DFT results

| Formula | Space group | System | Theory | Remark | Result |
|---|---|---|---|---|---|
| Sr2PtZn4Ge3 | P-4m2 | - | DFT (r2SCAN) | - | theoretical band gap with SOC 0.00 eV |
| Ga3B4P7 | I-4m2, tetragonal | -1% (100) biaxial strain | hybrid DFT (HSE06) | - | V/N 14.8 A^3/atom |
| silicon carbide (110) [F-43m]/zinc tin arsenide (110) interface | - | - | r2SCAN+rVV10 | - | ideal work of separation 1.66 J m-2; shortest distance across the interface 2.07 Å; interface dipole (ID) 0.307 eV |
| In2AgAsS2 | I-4m2, tetragonal | - | r2SCAN+rVV10 | - | nearest-neighbour In–S distance 2.51 Å; nearest-neighbour Ag–S distance 2.54 Å; nearest-neighbour In–As distance 2.60 Å |
| CaMg2SbN | P4/mmm | at 300 K | DFT (r2SCAN) | - | lattice heat conductivity 5.6 W/m·K; lattice thermal conductivity without isotope scattering 5.7 W/m·K; κ_lat (grain size 100 nm) 4.2 W/m·K; lattice thermal diffusivity (D_lat) 2.8 mm²/s; isochoric volumetric heat capacity 1.97 MJ/(m³ K); heat-capacity-weighted anharmonic linewidth (% of frequency) 2.6 |
| niobium digermanide (10-10)/AgLaOS (001) interface, fit 2 | - | - | r2SCAN+rVV10 with HSE06 band edges | this method failed a lab check: a barrier's change between two metals on one substrate | Schottky barrier height for electrons 0.872 eV; Schottky barrier height for holes 1.52 eV |
| GaInZn11 | C2/m, monoclinic | - | DFT (r2SCAN) | - | (ρλ)_max (worst transport axis) 12.8 ×10⁻¹⁶ Ω m² |
| RuCrBaH6 | Cc, monoclinic | - | DFT (r2SCAN) | - | largest local moment 2.75 μB |
| GaSr3N3 | P63/m, hexagonal | v_{Sr}, growth conditions giving the lowest defect formation energy | r2SCAN with HSE06 band edges | further charges may be stable | formation energy E_f of the defect with charge +3 for a Fermi level at the top of the valence band 2.55 eV; formation energy E_f of the defect with charge +2 for a Fermi level at the top of the valence band 2.70 eV; formation energy E_f of the defect with charge 0 for a Fermi level at the top of the valence band 4.74 eV; formation energy E_f of the defect with charge -1 for a Fermi level at the top of the valence band 5.61 eV; formation energy E_f of the defect with charge -2 for a Fermi level at the top of the valence band 6.64 eV |
| P-4m2 AlInP2(112) [zincblende (110)] on P-4m2 AlGaAs2(100) [zincblende (110)], fit 3 | - | - | r2SCAN+rVV10 | not checked against measurements | valence-band offset (AlInP2 minus AlGaAs2) -0.36 eV; conduction-band offset (AlInP2 minus AlGaAs2) 0.07 eV |
| Hg2As3P | P212121, orthorhombic | - | hybrid DFT (HSE06) | - | theoretical electronic band gap 0.84 eV |
| non-crystalline Ge41S5Se29Si25 | - | - | r2SCAN with HSE06's shift | a learned potential made the glass; this method failed a lab check: Tauc gap, between like materials | theoretical Tauc bandgap Eg 0.968 eV |
| SrTa2Si4O14 | P21 | - | DFT (r2SCAN) | - | magnetic moment per atom 0.00 μB/atom |
| AlIn2Hf5 | I4/mmm, tetragonal | - | DFT (r2SCAN) | - | electric field gradient Vzz at In -14.5 ×10²¹ V/m²; electric field gradient asymmetry η at the indium nucleus 0.00; unsigned quadrupole coupling constant (QCC) of In 271 MHz; highest-frequency In NQR line 45.1 MHz; electric field gradient Vzz at Al -0.31 ×10²¹ V/m²; electric field gradient asymmetry η at the aluminum nucleus 0.00 |
| W2RuSi3 | Pnma | - | DFT (r2SCAN) | - | V/N 14.5 A^3/atom |
| TaO2At | Cmcm, orthorhombic | - | r2SCAN+D3(BJ) | - | V/N 19.8 A^3/atom |